We ran r2SCAN+rVV10 on hexagonal Eu(SH)Br [P6$_{3}$mc, No. 186] and found that its conventional cell volume is 206.4 Å³ and its number of atoms in the cell is 8. We ran r2SCAN meta-GGA on monoclinic Ir$_{4}$Pd$_{4}$GeSi$_{7}$ [Pm, No. 6] and found that its conventional cell volume (16 atoms) is 235.8 Å³. When rhombohedral CsNi$_{2}$SiO$_{3}$(AsO$_{4}$) [R$\bar{3}$, No. 148] is calculated with HSE06 hybrid DFT, the conventional cell volume (hexagonal axes, 72 atoms) is 947.5 Å³. We ran r2SCAN+rVV10 on monoclinic GeSbTe$_{3}$ [P2$_{1}$/m, No. 11] and found that its conventional cell volume (10 atoms) is 301.6 Å³. When monoclinic Zr$_{3}$SiGe$_{2}$ [C2/c, No. 15] is calculated with DFT (PBEsol), the conventional cell volume (Z = 4) is 430.7 Å³. When hexagonal KAuTe [P6$_{3}$/mmc, No. 194] is calculated with r2SCAN meta-GGA, the conventional cell volume is 188.2 Å³ and the number of formula units Z is 2. We ran DFT (PBE) on PtNi3Ga4 [R3] and found that its conventional cell volume (hexagonal axes, 24 atoms) is 323.9 Å³. We ran r2SCAN meta-GGA on orthorhombic Cd$_{2}$Zn$_{2}$SeTe$_{3}$ [Fmm2, No. 42] and found that its conventional cell volume is 965.2 Å³ and its number of formula units Z is 4. When AuCu3-type YIn$_{3}$ is calculated with PET-MAD-S 1.6 (machine-learned potential), the conventional cell volume (4 atoms) is 98.15 Å³ and the volume per atom is 24.54 Å³. When monoclinic Lu$_{2}$HfSe$_{4}$S [C2/m, No. 12] is calculated with r2SCAN+rVV10, the conventional cell volume (Z = 2) is 411.0 Å³. When orthorhombic RuCoPtSi$_{6}$ [Cmmm, No. 65] is calculated with DFT (PBE), the conventional cell volume (Z = 4) is 530.2 Å³ and the volume per atom is 14.73 Å³. When MoSi2-type Zr$_{2}$Pd is calculated with r2SCAN meta-GGA, the conventional cell volume is 120.1 Å³ and the number of atoms in the cell is 6. We ran DFT (PBEsol) on tetragonal SrFeIrP$_{2}$ [I$\bar{4}$m2, No. 119] and found that its conventional cell volume is 171.6 Å³ and its number of formula units Z is 2. When rhombohedral MgBe$_{4}$S$_{2}$Se$_{3}$ [R3m, No. 160] is calculated with vdW-DF3-opt1, the conventional cell volume (hexagonal axes) is 525.2 Å³ and the number of formula units Z is 3. When orthorhombic YMoN$_{3}$ [Pmc2$_{1}$, No. 26] is calculated with r2SCANh, the conventional cell volume (10 atoms) is 129.4 Å³. We ran PET-OMAD-S (machine-learned potential) on rhombohedral BeHg$_{6}$Te$_{7}$ [R3m, No. 160] and found that its conventional cell volume (hexagonal axes) is 1378 Å³ and its number of atoms in the cell is 42. When cubic ScNi$_{2}$Pb [Fm$\bar{3}$m, No. 225] is calculated with r2SCAN meta-GGA, the conventional cell volume is 250.7 Å³ and the number of formula units Z is 4. When Bi4Se2S [R-3m] is calculated with vdW-DF3-opt2, the conventional cell volume (hexagonal axes, 21 atoms) is 623.7 Å³. We ran r2SCAN meta-GGA on monoclinic AcTc$_{2}$O$_{8}$Br [C2/m, No. 12] and found that its conventional cell volume (24 atoms) is 531.4 Å³. We ran DFT (PBEsol) on orthorhombic Sr$_{2}$CaNAs [Imma, No. 74] and found that its conventional cell volume (20 atoms) is 481.8 Å³ and its volume per atom is 24.09 Å³. We ran r2SCAN+rVV10 on LiBaAs [P-6m2] and found that its conventional cell volume (Z = 1) is 80.37 Å³. We ran DFT-LDA on hexagonal NaBaP [P$\bar{6}$2m, No. 189] and found that its conventional cell volume is 240.6 Å³, its number of atoms in the cell is 9 and its volume per atom is 26.73 Å³. When hexagonal La$_{6}$InSn$_{2}$ [P$\bar{6}$2m, No. 189] is calculated with r2SCAN meta-GGA, the conventional cell volume is 314.2 Å³ and the number of formula units Z is 1. When ZnSe is calculated with PBEsol+U, the conventional cell volume is 180.4 Å³ and the number of formula units Z is 4.